DFT results

Compound & Functional & Remark & Result & observed \\
\hline
In(101) on ZnGa2O4(001) (spinel structure) & r2SCAN+rVV10 with HSE06 band edges & - & Schottky barrier height for electrons 0.51 eV & - \\
chalcopyrite-type CuPN$_{2}$(110) contacted by cubic YPt$_{3}$(110), coincidence cell 2 & r2SCAN+rVV10 with HSE06 band edges & this method failed a lab check: a barrier's change between two metals on one substrate & Schottky barrier height for electrons 2.12 eV; Schottky barrier height for holes 1.16 eV & - \\
SiO$_{2}$(101) (P4$_{1}$2$_{1}$2) contacted by fcc Pt(111) & r2SCAN+rVV10 with HSE06 band edges & this method failed a lab check: a barrier's change between two metals on one substrate & Schottky barrier height for electrons 3.85 eV; Schottky barrier height for holes 3.70 eV & Pt on SiO2 (amorphous): Schottky barrier for electrons = 4.5 eV (film, metal-SiO2-Si(100) tunnel diodes, oxide 2-4 nm, mean value, C-V curves) \\
I41md NbAs(103) on Fd-3m La2Zr2O7(110) & r2SCAN+rVV10 with HSE06 band edges & this method failed a lab check: a barrier's change between two metals on one substrate & Schottky barrier height for electrons 2.14 eV; Schottky barrier height for holes 3.41 eV & - \\
orthorhombic Ag$_{2}$SeO$_{4}$(001) contacted by hexagonal NiSb(0001) & r2SCAN+rVV10 with HSE06 band edges & this method failed a lab check: a barrier's change between two metals on one substrate & Schottky barrier height for electrons 0.83 eV; Schottky barrier height for holes 1.21 eV & - \\
orthorhombic LaGaO$_{3}$(001) contacted by cubic HfW$_{2}$(110) & r2SCAN+rVV10 with HSE06 band edges & this method failed a lab check: a barrier's change between two metals on one substrate & Schottky barrier height for electrons 1.67 eV; Schottky barrier height for holes 3.84 eV & - \\
BAs(001) contacted by ScNi$_{2}$ & r2SCAN with HSE06 band edges & this method failed its lab check & Schottky barrier height for electrons 1.06 eV; Schottky barrier height for holes 0.70 eV & - \\
monoclinic HgCdO$_{2}$(11-1) contacted by rutile RuO$_{2}$(100) & r2SCAN+rVV10 with HSE06 band edges & this method failed a lab check: a barrier's change between two metals on one substrate & Schottky barrier height for electrons 0.400 eV; Schottky barrier height for holes 1.45 eV & - \\
Hf$_{0.9}$B$_{0.1}$O$_{1.42}$N$_{0.35}$ on Si & r2SCAN with hybrid band edges & a learned potential made the glass; this method failed its lab check & conduction band offset (barrier for electrons) 1.328 eV; valence band offset (barrier for holes) 2.351 eV & - \\
Fm-3m Yb(100) on I4/mcm Ba3SiO5(001) & r2SCAN+rVV10 with HSE06 band edges & this method failed a lab check: a barrier's change between two metals on one substrate & Schottky barrier height for electrons 1.66 eV; Schottky barrier height for holes 3.27 eV & - \\
tetragonal MgSiAs$_{2}$(110) contacted by cubic LaMg(110), coincidence cell 2 & r2SCAN+rVV10 with HSE06 band edges & this method failed a lab check: a barrier's change between two metals on one substrate & Schottky barrier height for electrons 0.527 eV; Schottky barrier height for holes 1.23 eV & - \\
Au(111)/HfSiO$_{4}$(100) (zircon structure) stack & r2SCAN+rVV10 with HSE06 band edges & - & Schottky barrier height for electrons 3.01 eV & - \\
Si(110) contacted by Hf$_{2}$Si, with interfacial As & r2SCAN with HSE06 band edges & this method failed its lab check & Schottky barrier height for electrons 0.29 eV; Schottky barrier height for holes 0.83 eV & - \\
Ti3AlC2 on H-terminated diamond(001) & r2SCAN with HSE06 band edges & this method failed its lab check & Schottky barrier height for electrons 4.86 eV & - \\
La$_{0.8}$Si$_{0.2}$O$_{1.6}$ on Si & r2SCAN with hybrid band edges & a learned potential made the glass; this method failed its lab check & conduction band offset (barrier for electrons) 2.371 eV; valence band offset (barrier for holes) 2.349 eV & - \\
rhombohedral B(10-11) contacted by hexagonal Zr(0001) & r2SCAN+rVV10 with HSE06 band edges & this method failed a lab check: a barrier's change between two metals on one substrate & Schottky barrier height for electrons 1.11 eV; Schottky barrier height for holes 0.944 eV & - \\
AlN(0001) contacted by ScNi & r2SCAN with HSE06 band edges & this method failed its lab check & Schottky barrier height for electrons 2.95 eV; Schottky barrier height for holes 2.66 eV & - \\
P4/mbm Hf3Ge2(100) on Pnna GeAsSe(001) & r2SCAN+rVV10 with HSE06 band edges & this method failed a lab check: a barrier's change between two metals on one substrate & Schottky barrier height for electrons 1.13 eV; Schottky barrier height for holes 1.14 eV & - \\
RuAl(110)/SiO$_{2}$(0001) (quartz structure) stack & r2SCAN+rVV10 with HSE06 band edges & - & Schottky barrier height for electrons 2.53 eV & - \\
AlGaN$_{2}$(000-1) contacted by Nb & r2SCAN with HSE06 band edges & this method failed its lab check & Schottky barrier height for electrons 1.62 eV; Schottky barrier height for holes 2.56 eV & - \\
Pb(111) on NaCl(001) (rock salt structure) & r2SCAN+rVV10 with HSE06 band edges & - & Schottky barrier height for electrons 2.73 eV & - \\
cubic Si(111) contacted by MAX-phase Ti$_{2}$AlN(0001) & r2SCAN+rVV10 with HSE06 band edges & this method failed a lab check: a barrier's change between two metals on one substrate & Schottky barrier height for electrons 0.256 eV; Schottky barrier height for holes 0.859 eV & - \\
HfB2 on Si(001) & r2SCAN with HSE06 band edges & this method failed a lab check: a barrier's change between two nitrides or other such compounds on Si or Ge & Schottky barrier height for electrons 0.432 eV; Schottky barrier height for holes 0.687 eV & - \\
rhombohedral B(11-20) contacted by C40 NbGe$_{2}$(10-10), coincidence cell 2 & r2SCAN+rVV10 with HSE06 band edges & this method failed a lab check: a barrier's change between two metals on one substrate & Schottky barrier height for electrons 1.95 eV; Schottky barrier height for holes 0.0978 eV & - \\